Task: estimate the r2SCAN meta-GGA result for AgCd2GaO4 (space group I-42m).
Answer: bulk modulus 104 GPa

Q: What does r2SCAN meta-GGA give for Ti4Ca4GeSi3O20 (space group P1, No. 1)?
A: The bulk modulus is 129 GPa.

Q: What does r2SCAN+rVV10 give for VTeSe4 (space group C2/m, No. 12)?
A: The bulk modulus is 34 GPa.

Task: estimate the r2SCAN meta-GGA result for CoPd11Si6 (space group Amm2).
Answer: bulk modulus 183 GPa

Task: estimate the r2SCAN meta-GGA result for Ge3P4 (space group P-43m, No. 215).
Answer: bulk modulus 63 GPa

Task: estimate the MACE-MPA-0 (machine-learned potential) result for Sn2GeSi7 (space group R3m, No. 160).
Answer: bulk modulus 75 GPa

Q: What does r2SCAN meta-GGA give for Li2BeGeS4 (space group Pna21)?
A: The bulk modulus is 50 GPa.

Task: estimate the r2SCAN meta-GGA result for Ga2Au3Ag2 (space group C2/m, No. 12).
Answer: bulk modulus 100 GPa

Q: What does r2SCAN meta-GGA give for Ag4PtPd5 (space group P4/mmm, No. 123)?
A: The bulk modulus is 153 GPa.

Task: estimate the r2SCAN+rVV10 result for Sn2Mg2AsP3 (space group C2, No. 5).
Answer: bulk modulus 62 GPa

Task: estimate the r2SCAN meta-GGA result for A15 PtTi3.
Answer: bulk modulus 169 GPa

Q: What does DFT (PBEsol) give for VTi3C2N2 (space group Cmmm, No. 65)?
A: The bulk modulus is 299 GPa.

Task: estimate the r2SCAN+rVV10 result for V3Mn4Al (space group Pmmm).
Answer: bulk modulus 102 GPa

Q: What does r2SCAN+U give for AlMnLiF6 (space group P321, No. 150)?
A: The bulk modulus is 79 GPa.

Q: What does DFT (PBEsol) give for ZrPd2Au (space group I4/mmm)?
A: The bulk modulus is 189 GPa.

Q: What does DFT (PBEsol) give for TiU (space group Pmma, No. 51)?
A: The bulk modulus is 143 GPa.